{"compound": "rock-salt TaC", "method": "r2SCAN+SOC", "conventional cell volume [Å³]": 88.73, "number of atoms in the cell": 8}
{"compound": "Cd₃HgZnSTe₄", "space_group": "Cm, monoclinic", "method": "r²SCAN", "unit cell volume [Å³]": 634.1, "number of formula units Z": 2}
{"compound": "In", "space_group": "I4/mmm", "method": "revPBE", "cell volume V [Å³]": 57.74, "number of atoms in the cell": 2}
{"compound": "L21 Cu2ZnAl", "space_group": "Fm-3m", "method": "HSE06", "cell volume (Z = 4) [Å³]": 209.1, "volume per atom [Å³]": 13.07}
{"compound": "MnS", "space_group": "I4̄m2, tetragonal", "method": "r2SCAN0", "unit cell volume [Å³]": 89.22, "number of atoms in the cell": 4}
{"compound": "Si₂PF₁₁", "space_group": "Cm, monoclinic", "method": "r2SCAN+rVV10", "volume of the unit cell (Z = 2) [Å³]": 430.1}
{"compound": "Na₂ZrSeO₆", "space_group": "R3̄, rhombohedral", "method": "HSE06", "unit cell volume (hexagonal axes) [Å³]": 329.3, "number of formula units Z": 3}
{"compound": "YSiF₇", "space_group": "Pmmn, orthorhombic", "method": "r2SCAN+rVV10", "volume of the unit cell (Z = 2) [Å³]": 198.5}
{"compound": "Sb₂Sr₂CaFe₂O₈", "space_group": "I4/mmm, tetragonal", "method": "PBE+D3(BJ)", "volume of the unit cell (Z = 2) [Å³]": 414.3}
{"compound": "Zr₂Fe₂GeSb", "space_group": "I4̄2d, tetragonal", "method": "MACE-MPA-0 (machine-learned potential)", "volume of the unit cell (Z = 4) [Å³]": 434.8, "volume per atom [Å³]": 18.12}
{"compound": "scheelite-type NaTcO₄", "space_group": "I4₁/a, tetragonal", "method": "r²SCAN", "volume of the conventional unit cell (24 atoms) [Å³]": 328.3, "volume per atom [Å³]": 13.68}
{"compound": "HfTiVN3", "space_group": "I4mm", "method": "r²SCAN", "volume of the conventional unit cell [Å³]": 121.4, "number of atoms in the cell": 12, "volume per atom [Å³]": 10.12}
{"compound": "ZnGa₂SiAs₃P", "space_group": "Cm, monoclinic", "method": "HSE06", "unit cell volume (Z = 2) [Å³]": 346.0}
{"compound": "Sc₂Ge₂Te₅", "space_group": "P3̄m1, trigonal", "method": "rev-vdW-DF2", "unit-cell volume [Å³]": 256.8, "number of formula units Z": 1}
{"compound": "K₂BaMo₂O₈", "space_group": "R3̄m, rhombohedral", "method": "r²SCAN", "volume of the unit cell (hexagonal axes) [Å³]": 667.7, "number of atoms in the cell": 39}
{"compound": "SnTe", "space_group": "I41md", "method": "SCAN+rVV10", "conventional cell volume (Z = 4) [Å³]": 256.4}
{"compound": "HfSiO₄", "space_group": "F4̄3m, cubic", "method": "GGA-PBEsol", "unit-cell volume [Å³]": 549.1, "number of atoms in the cell": 24}
{"compound": "Cd7Si", "space_group": "P4/mmm", "method": "MACE-MPA-0 (machine-learned potential)", "unit-cell volume (Z = 1) [Å³]": 175.3}
{"compound": "Na₂WTcO₆", "space_group": "Fm3̄m, cubic", "method": "r2SCAN+U", "unit cell volume (Z = 4) [Å³]": 464.0}
{"compound": "NiCo₂S₄", "space_group": "Fd3̄m, cubic", "method": "LDA", "volume of the conventional unit cell [Å³]": 758.4, "number of atoms in the cell": 56}
{"compound": "WVPd4", "space_group": "P4/mmm", "method": "GGA-PBEsol", "unit-cell volume (6 atoms) [Å³]": 86.08}
{"compound": "KAg₃ZnC₆N₆", "space_group": "P312, trigonal", "method": "GGA-PBEsol", "remark": "doubtful: it relaxed to a cell whose proportions differ from the given one's by over 8%", "unit cell volume (Z = 1) [Å³]": 309.9}
{"compound": "BiTe₂Br₄", "space_group": "P1̄, triclinic", "method": "rev-vdW-DF2", "volume of the unit cell [Å³]": 501.7, "number of atoms in the cell": 14}
{"compound": "rhombohedral Bi2Se3", "space_group": "R-3m", "method": "MACE-MPA-0+D3(BJ) (machine-learned potential)", "unit cell volume (hexagonal axes, Z = 3) [Å³]": 424.3}